Simulation summary

* Li₄Y₃ScS₈ (R3̄m, no. 166): DFT-HSE06 bandgap calculated with spin–orbit coupling (SOC) 2.73 eV
* C36 TaCo₂: DFT-r2SCAN bandgap calculated with spin–orbit coupling (SOC) 0.00 eV
* Ba₂Pd₃AuGa₄ (P4̄m2, no. 115): DFT-r2SCAN bandgap calculated with spin–orbit coupling (SOC) 0.00 eV
* CoCr₄Te₈ (P3̄m1, no. 164): DFT-r2SCAN bandgap calculated with spin–orbit coupling (SOC) 0.00 eV
* Li₄PmHo₃Te₈ (R3̄m, no. 166): DFT-HSE06 (remark: 4f levels left out) bandgap calculated with spin–orbit coupling (SOC) 1.21 eV
* Cu2ZnSi0.75Ge0.25Te4 (I-42m), random alloy: DFT-HSE06 bandgap calculated with spin–orbit coupling (SOC) 0.64 eV, calculated direct gap Eg^dir 0.93 eV, calculated band gap bowing parameter 0.38 eV
* Mg63Zn8GeN48 (Cm): DFT-HSE06 bandgap calculated with spin–orbit coupling (SOC) 1.40 eV
* Ba₃U₂O₄N₃ (Immm, no. 71): DFT-r2SCAN bandgap calculated with spin–orbit coupling (SOC) 0.00 eV
* La₅BiSb₄ (Immm, no. 71): r2SCAN+rVV10 bandgap calculated with spin–orbit coupling (SOC) 0.00 eV
* LaPd₁₀Pt₂ (Fmmm, no. 69): DFT-r2SCAN bandgap calculated with spin–orbit coupling (SOC) 0.00 eV
* LaY₂ScSb₄ (P2/m, no. 10): DFT-HSE06 bandgap calculated with spin–orbit coupling (SOC) 0.00 eV
* BiP2O7 (P21): DFT-HSE06 bandgap calculated with spin–orbit coupling (SOC) 0.00 eV
* LaY0.75In0.25O3 (Pnma), random alloy: DFT-HSE06 bandgap calculated with spin–orbit coupling (SOC) 5.66 eV
* Y₃.₈₃₃In₂.₁₆₇WO₁₂ (R3̄, no. 148), statistically disordered mixed crystal: DFT-HSE06 bandgap calculated with spin–orbit coupling (SOC) 4.45 eV
* Ag₄Te₂Se (C2/m, no. 12): DFT-HSE06 bandgap calculated with spin–orbit coupling (SOC) 0.00 eV
* Ca₂Sc₂CBi₂ (I4/mmm, no. 139): DFT-HSE06 bandgap calculated with spin–orbit coupling (SOC) 0.00 eV